Simulation summary

According to r²SCANh, H8 Mg2 W1 in I-42m has a H$_{2}$ release energy of 0.28 eV per molecule and a weight fraction released as H$_{2}$ in the first step of 1.68 %.